At the DFT (r2SCAN) level, dititanium carbide (Pnma) shows a Drude plasma energy ħΩ_p of 3.05 eV, a v<sub>F</sub>,rms of 2.66 ×10⁵ m/s, a product of electrical resistivity ρ and carrier mean free path λ of 15.0 ×10⁻¹⁶ Ω m², a smallest intraband plasma frequency of 2.53 eV, a largest intraband plasma frequency of 3.84 eV and a ρ<sub>0λ</sub> along the best axis of 9.97 ×10⁻¹⁶ Ω m².

According to DFT (r2SCAN), Y2Pt3Al9 (C2/c) has a Drude plasma energy ħΩ_p of 1.55 eV, a v<sub>F</sub>,rms of 2.56 ×10⁵ m/s, a product of electrical resistivity ρ and carrier mean free path λ of 57.2 ×10⁻¹⁶ Ω m², a smallest intraband plasma frequency of 1.26 eV, a largest intraband plasma frequency of 1.88 eV and a ρ<sub>0λ</sub> along the best axis of 40.5 ×10⁻¹⁶ Ω m².

According to DFT (r2SCAN), the Ca-Pd-Au compound Ca<sub>8</sub>Pd<sub>3</sub>Au<sub>2</sub> (Cmmm) has a Drude plasma energy ħΩ_p of 3.06 eV, a v<sub>F</sub>,rms of 4.99 ×10⁵ m/s, a product of electrical resistivity ρ and carrier mean free path λ of 27.1 ×10⁻¹⁶ Ω m², a smallest intraband plasma frequency of 2.85 eV, a largest intraband plasma frequency of 3.36 eV and a ρ<sub>0λ</sub> along the best axis of 23.0 ×10⁻¹⁶ Ω m².

According to DFT (r2SCAN), the lead bismuth oxide PbBi<sub>6</sub>O<sub>12</sub> (R-3) has a Drude plasma energy ħΩ_p of 0.93 eV, a v<sub>F</sub>,rms of 1.06 ×10⁵ m/s, a product of electrical resistivity ρ and carrier mean free path λ of 66.6 ×10⁻¹⁶ Ω m², a smallest intraband plasma frequency of 0.92 eV, a largest intraband plasma frequency of 0.93 eV and a ρ<sub>0λ</sub> along the best axis of 65.0 ×10⁻¹⁶ Ω m².

At the r2SCAN+rVV10 level, the lanthanum iridium antimonide LaIrSb (I4<sub>1</sub>md) shows a Drude plasma energy ħΩ_p of 2.75 eV, a v<sub>F</sub>,rms of 3.99 ×10⁵ m/s, a product of electrical resistivity ρ and carrier mean free path λ of 27.5 ×10⁻¹⁶ Ω m², a smallest intraband plasma frequency of 2.10 eV, a largest intraband plasma frequency of 3.02 eV and a ρ<sub>0λ</sub> along the best axis of 23.5 ×10⁻¹⁶ Ω m².

At the DFT (r2SCAN) level, Ba2Pd7In12 (P-6) shows a Drude plasma energy ħΩ_p of 3.46 eV, a v<sub>F</sub>,rms of 5.15 ×10⁵ m/s, a product of electrical resistivity ρ and carrier mean free path λ of 23.1 ×10⁻¹⁶ Ω m², a smallest intraband plasma frequency of 2.27 eV, a largest intraband plasma frequency of 5.06 eV and a ρ<sub>0λ</sub> along the best axis of 11.6 ×10⁻¹⁶ Ω m².

At the DFT (r2SCAN) level, the Ca-Mg-Zn compound Ca<sub>3</sub>Mg<sub>3</sub>Zn<sub>2</sub> (P-62m) shows a Drude plasma energy ħΩ_p of 4.75 eV, a v<sub>F</sub>,rms of 5.64 ×10⁵ m/s, a product of electrical resistivity ρ and carrier mean free path λ of 13.7 ×10⁻¹⁶ Ω m², a smallest intraband plasma frequency of 4.56 eV, a largest intraband plasma frequency of 5.11 eV and a ρ<sub>0λ</sub> along the best axis of 13.3 ×10⁻¹⁶ Ω m².

At the DFT (r2SCAN) level, the Y-Pt-Ga compound Y<sub>2</sub>Pt<sub>2</sub>Ga (Immm) shows a Drude plasma energy ħΩ_p of 4.30 eV, a v<sub>F</sub>,rms of 5.54 ×10⁵ m/s, a product of electrical resistivity ρ and carrier mean free path λ of 16.1 ×10⁻¹⁶ Ω m², a smallest intraband plasma frequency of 2.50 eV, a largest intraband plasma frequency of 5.64 eV and a ρ<sub>0λ</sub> along the best axis of 10.9 ×10⁻¹⁶ Ω m².

According to DFT (r2SCAN), the La-Zn-Ga compound LaZn<sub>9</sub>Ga<sub>3</sub> (C2/m) has a Drude plasma energy ħΩ_p of 5.29 eV, a v<sub>F</sub>,rms of 8.70 ×10⁵ m/s, a product of electrical resistivity ρ and carrier mean free path λ of 16.5 ×10⁻¹⁶ Ω m², a smallest intraband plasma frequency of 4.49 eV, a largest intraband plasma frequency of 6.38 eV and a ρ<sub>0λ</sub> along the best axis of 12.2 ×10⁻¹⁶ Ω m².

According to DFT (r2SCAN), the palladium germanide PdGe<sub>2</sub> (Pnnm) has a Drude plasma energy ħΩ_p of 5.21 eV, a v<sub>F</sub>,rms of 7.33 ×10⁵ m/s, a product of electrical resistivity ρ and carrier mean free path λ of 14.1 ×10⁻¹⁶ Ω m², a smallest intraband plasma frequency of 4.57 eV, a largest intraband plasma frequency of 6.28 eV and a ρ<sub>0λ</sub> along the best axis of 10.7 ×10⁻¹⁶ Ω m².

At the DFT (r2SCAN) level, the La-Cu-Au-Ga compound La<sub>2</sub>Cu<sub>4</sub>AuGa<sub>3</sub> (P-4m2) shows a Drude plasma energy ħΩ_p of 4.26 eV, a v<sub>F</sub>,rms of 4.73 ×10⁵ m/s, a product of electrical resistivity ρ and carrier mean free path λ of 14.0 ×10⁻¹⁶ Ω m², a smallest intraband plasma frequency of 3.43 eV, a largest intraband plasma frequency of 4.63 eV and a ρ<sub>0λ</sub> along the best axis of 11.7 ×10⁻¹⁶ Ω m².

According to DFT (r2SCAN), the calcium iridium germanide Ca<sub>3</sub>Ir<sub>4</sub>Ge<sub>4</sub> (I-43m) has a Drude plasma energy ħΩ_p of 2.14 eV, a v<sub>F</sub>,rms of 2.27 ×10⁵ m/s and a product of electrical resistivity ρ and carrier mean free path λ of 31.0 ×10⁻¹⁶ Ω m².

At the DFT (r2SCAN) level, the Ag-Au-Ga compound Ag<sub>5</sub>Au<sub>6</sub>Ga (Immm) shows a Drude plasma energy ħΩ_p of 7.47 eV, a v<sub>F</sub>,rms of 11.6 ×10⁵ m/s, a product of electrical resistivity ρ and carrier mean free path λ of 10.5 ×10⁻¹⁶ Ω m², a smallest intraband plasma frequency of 7.13 eV, a largest intraband plasma frequency of 7.65 eV and a ρ<sub>0λ</sub> along the best axis of 9.86 ×10⁻¹⁶ Ω m².

According to DFT (r2SCAN), the Sc-Pt-Al compound ScPtAl (Pnma) has a Drude plasma energy ħΩ_p of 3.73 eV, a v<sub>F</sub>,rms of 4.62 ×10⁵ m/s, a product of electrical resistivity ρ and carrier mean free path λ of 17.8 ×10⁻¹⁶ Ω m², a smallest intraband plasma frequency of 2.84 eV, a largest intraband plasma frequency of 4.21 eV and a ρ<sub>0λ</sub> along the best axis of 14.9 ×10⁻¹⁶ Ω m².

At the DFT (r2SCAN) level, the Ba-Au-In compound BaAu<sub>4</sub>In<sub>2</sub> (I4/mcm) shows a Drude plasma energy ħΩ_p of 5.15 eV, a v<sub>F</sub>,rms of 7.51 ×10⁵ m/s, a product of electrical resistivity ρ and carrier mean free path λ of 15.0 ×10⁻¹⁶ Ω m², a smallest intraband plasma frequency of 4.53 eV, a largest intraband plasma frequency of 6.19 eV and a ρ<sub>0λ</sub> along the best axis of 9.74 ×10⁻¹⁶ Ω m².

At the DFT (r2SCAN) level, the Y-Pt-In compound Y<sub>3</sub>Pt<sub>4</sub>In<sub>7</sub> (C2/m) shows a Drude plasma energy ħΩ_p of 3.55 eV, a v<sub>F</sub>,rms of 5.50 ×10⁵ m/s, a product of electrical resistivity ρ and carrier mean free path λ of 22.6 ×10⁻¹⁶ Ω m², a smallest intraband plasma frequency of 2.53 eV, a largest intraband plasma frequency of 4.87 eV and a ρ<sub>0λ</sub> along the best axis of 12.1 ×10⁻¹⁶ Ω m².